formula, symmetry, method, result
Mg2HgCdTe4, I-4, HSE06, calculated Eg 2.0 eV
orthorhombic bismuthyl iodate, Pca21, HSE06, formation enthalpy -0.7 eV atom⁻¹